With hybrid DFT (HSE06), we obtain for YBiO3 (space group R-3, rhombohedral) a unit cell volume (hexagonal axes, Z = 6) of 567.0 Å³. With r2SCAN+rVV10, we obtain for Y2W5O2 (space group I4/mmm, tetragonal) a cell volume of 269.5 Å³ and a number of formula units Z of 2. With PET-OMat-S (machine-learned potential), we obtain for PbZn3Se2Te2 (space group R3m, rhombohedral) a unit cell volume (hexagonal axes, 24 atoms) of 766.2 Å³ and a volume per atom of 31.93 Å³. Calculations on VTa3Si4 (space group Pmm2, orthorhombic) with PET-OMAD-S (machine-learned potential) yield a unit cell volume of 119.5 Å³ and a number of atoms in the cell of 8. Calculations on Ag2CdSiTe3Se (space group P1) with DFT (r2SCAN) yield a conventional cell volume (Z = 1) of 240.6 Å³. With DFT (r2SCAN), we obtain for GdAgSe2 (space group R-3m, rhombohedral) a volume of the conventional unit cell (hexagonal axes, 12 atoms) of 294.0 Å³. With PBE0, we obtain for Ca2HfO4 (space group Pbca, orthorhombic) a unit cell volume (28 atoms) of 385.8 Å³. Calculations on Mn4NBr5 (space group P-1, triclinic) with r2SCAN+U+rVV10 yield a conventional cell volume (20 atoms) of 441.0 Å³. Calculations on rock salt hafnium carbide (space group Fm-3m, cubic) with DFT (PBE) yield a unit-cell volume of 100.3 Å³ and a number of formula units Z of 4. With PBE+D3(BJ), we obtain for MoReS4 (space group P-6m2, hexagonal) a volume of the conventional unit cell (Z = 1) of 101.7 Å³. With optB88-vdW, we obtain for MoSeTe (space group Pm, monoclinic) a volume of the unit cell of 149.6 Å³ and a number of atoms in the cell of 6. With DFT (r2SCAN), we obtain for Cd2SnZn2Te5 (space group Cm, monoclinic) (remark: doubtful: this method may have relaxed the cell to another structure than the given one) a conventional cell volume (Z = 2) of 671.6 Å³.